First-principles data

the tetragonal Ga2Mn6C (101) surface (P4/mmm, no. 123) (terminated by half a plane of Mn over MnGa) was studied in r2SCAN meta-GGA, where its surface energy equals 1.78 J/m2.

the rhombohedral TcMo3V4 (01-18) surface (R-3m, no. 166) was studied in r2SCAN meta-GGA, where its surface energy equals 3.00 J/m2.

the tetragonal RhLaC2 (113) surface (P41, no. 76) was studied in r2SCAN meta-GGA, where its surface energy equals 1.37 J/m2.

Within r2SCAN+rVV10, the (10-13) surface of Gd2YO3BrF2 (P-3m1) is found to have a surface energy of 0.78 J/m2.

the trigonal In2Pt2As (01-13) surface (P3m1, no. 156) was studied in r2SCAN meta-GGA (remark: perhaps lowered by a distortion), where its surface energy equals 0.54 J/m2.

the tetragonal La3SrKTe10 (118) surface (I4mm, no. 107) was studied in r2SCAN+rVV10, where its surface energy equals 0.50 J/m2.

the D03 GaFe3 (100) surface (terminated by half a plane of Fe over FeGa) was studied in r2SCAN meta-GGA, where its surface energy equals 2.07 J/m2.

Within r2SCAN meta-GGA, the trigonal Ti8LiC7O2 (0001) surface (P-3m1, no. 164) is found to have a surface energy of 0.95 J/m2.